DFT results

Calculations on CaRuAl(101) (Imma) with r2SCAN yield an adsorption energy of whole N2 in r2SCAN of -1.07 eV.
Calculations on Ba4Sn2O(010) (P21/m) with r2SCAN yield an adsorption energy of whole N2 in r2SCAN of -0.85 eV.